1. Fe2P-type Pt2Ge (P-62m, hexagonal), negative charge carriers (e⁻): r2SCAN with spin–orbit coupling (remark: The undoped crystal's own electrons and holes change the coefficient by 10 μV/K or more up to 10²¹ per cm³ at 300 K, up to 10²¹ at 600 K and up to 10²¹ at 900 K, and the second set's often at heavier doping and lower temperature too. Those values, of which some even have their sign reversed, hang on the overlap, and on giving electrons and holes the same relaxation time. HSE06 gives these bands no gap) Seebeck coefficient at 900 K and a carrier concentration of 1e+18 cm⁻³ 8 μV K⁻¹, Seebeck coefficient at 900 K and a carrier concentration of 1e+19 cm⁻³ 8 μV K⁻¹, Seebeck coefficient at 900 K and a carrier concentration of 1e+20 cm⁻³ 8 μV K⁻¹, Seebeck coefficient at 900 K and a carrier concentration of 1e+21 cm⁻³ 8 μV K⁻¹
2. orthorhombic K2P2S6 (Immm, orthorhombic), hole carriers: r2SCAN with spin–orbit coupling Seebeck coefficient at 900 K and a carrier concentration of 1e+18 cm⁻³ 728 μV K⁻¹, Seebeck coefficient at 900 K and a carrier concentration of 1e+19 cm⁻³ 529 μV K⁻¹, Seebeck coefficient at 900 K and a carrier concentration of 1e+20 cm⁻³ 332 μV K⁻¹, Seebeck coefficient at 900 K and a carrier concentration of 1e+21 cm⁻³ 144 μV K⁻¹
3. Ba4AgSb3O12 (Im-3m), holes: HSE06 with spin–orbit coupling Seebeck coefficient at 900 K and a carrier concentration of 1e+18 cm⁻³ 721 μV K⁻¹, Seebeck coefficient at 900 K and a carrier concentration of 1e+19 cm⁻³ 536 μV K⁻¹, Seebeck coefficient at 900 K and a carrier concentration of 1e+20 cm⁻³ 340 μV K⁻¹, Seebeck coefficient at 900 K and a carrier concentration of 1e+21 cm⁻³ 157 μV K⁻¹
4. orthorhombic CdZn3Se4 (Amm2, orthorhombic), hole carriers: HSE06 with spin–orbit coupling Seebeck coefficient at 900 K and a carrier concentration of 1e+18 cm⁻³ 663 μV K⁻¹, Seebeck coefficient at 900 K and a carrier concentration of 1e+19 cm⁻³ 466 μV K⁻¹, Seebeck coefficient at 900 K and a carrier concentration of 1e+20 cm⁻³ 275 μV K⁻¹, Seebeck coefficient at 900 K and a carrier concentration of 1e+21 cm⁻³ 120 μV K⁻¹
5. monoclinic Y2MgPtO6 (P21/c, monoclinic), negative charge carriers (e⁻): HSE06 with spin–orbit coupling Seebeck coefficient at 900 K and a carrier concentration of 1e+18 cm⁻³ -798 μV K⁻¹, Seebeck coefficient at 900 K and a carrier concentration of 1e+19 cm⁻³ -599 μV K⁻¹, Seebeck coefficient at 900 K and a carrier concentration of 1e+20 cm⁻³ -401 μV K⁻¹, Seebeck coefficient at 900 K and a carrier concentration of 1e+21 cm⁻³ -205 μV K⁻¹
6. triclinic Bi3SbO7 (P-1, triclinic), negative charge carriers (e⁻): HSE06 with spin–orbit coupling Seebeck coefficient at 900 K and a carrier concentration of 1e+18 cm⁻³ -690 μV K⁻¹, Seebeck coefficient at 900 K and a carrier concentration of 1e+19 cm⁻³ -492 μV K⁻¹, Seebeck coefficient at 900 K and a carrier concentration of 1e+20 cm⁻³ -296 μV K⁻¹, Seebeck coefficient at 900 K and a carrier concentration of 1e+21 cm⁻³ -114 μV K⁻¹
7. Na3VOS3 (Cmc21), electrons: r2SCAN with spin–orbit coupling (remark: The electrons are so heavy that they may hop rather than move in bands, which the calculation assumes) Seebeck coefficient at 900 K and a carrier concentration of 1e+18 cm⁻³ -812 μV K⁻¹, Seebeck coefficient at 900 K and a carrier concentration of 1e+19 cm⁻³ -613 μV K⁻¹, Seebeck coefficient at 900 K and a carrier concentration of 1e+20 cm⁻³ -415 μV K⁻¹, Seebeck coefficient at 900 K and a carrier concentration of 1e+21 cm⁻³ -214 μV K⁻¹
8. cubic Ca6GeO8 (Fm-3m, cubic), negative charge carriers (e⁻): r2SCAN with spin–orbit coupling Seebeck coefficient at 900 K and a carrier concentration of 1e+18 cm⁻³ -528 μV K⁻¹, Seebeck coefficient at 900 K and a carrier concentration of 1e+19 cm⁻³ -331 μV K⁻¹, Seebeck coefficient at 900 K and a carrier concentration of 1e+20 cm⁻³ -151 μV K⁻¹
9. orthorhombic RbAlSiO4 (Pna21, orthorhombic), negative charge carriers (e⁻): HSE06 with spin–orbit coupling Seebeck coefficient at 900 K and a carrier concentration of 1e+18 cm⁻³ -537 μV K⁻¹, Seebeck coefficient at 900 K and a carrier concentration of 1e+19 cm⁻³ -340 μV K⁻¹, Seebeck coefficient at 900 K and a carrier concentration of 1e+20 cm⁻³ -158 μV K⁻¹
10. monoclinic Ca2(BO3)Cl (P21/c, monoclinic), hole carriers: r2SCAN with spin–orbit coupling (remark: The holes are so heavy that they may hop rather than move in bands, which the calculation assumes) Seebeck coefficient at 900 K and a carrier concentration of 1e+18 cm⁻³ 799 μV K⁻¹, Seebeck coefficient at 900 K and a carrier concentration of 1e+19 cm⁻³ 600 μV K⁻¹, Seebeck coefficient at 900 K and a carrier concentration of 1e+20 cm⁻³ 402 μV K⁻¹, Seebeck coefficient at 900 K and a carrier concentration of 1e+21 cm⁻³ 201 μV K⁻¹
11. orthorhombic CsCdAuS2 (Cmme, orthorhombic), hole carriers: HSE06 with spin–orbit coupling Seebeck coefficient at 900 K and a carrier concentration of 1e+18 cm⁻³ 710 μV K⁻¹, Seebeck coefficient at 900 K and a carrier concentration of 1e+19 cm⁻³ 512 μV K⁻¹, Seebeck coefficient at 900 K and a carrier concentration of 1e+20 cm⁻³ 318 μV K⁻¹, Seebeck coefficient at 900 K and a carrier concentration of 1e+21 cm⁻³ 143 μV K⁻¹
12. cubic SrSc2O4 (strontium scandate) (Fd-3m, cubic), hole carriers: r2SCAN with spin–orbit coupling Seebeck coefficient at 900 K and a carrier concentration of 1e+18 cm⁻³ 841 μV K⁻¹, Seebeck coefficient at 900 K and a carrier concentration of 1e+19 cm⁻³ 642 μV K⁻¹, Seebeck coefficient at 900 K and a carrier concentration of 1e+20 cm⁻³ 444 μV K⁻¹, Seebeck coefficient at 900 K and a carrier concentration of 1e+21 cm⁻³ 246 μV K⁻¹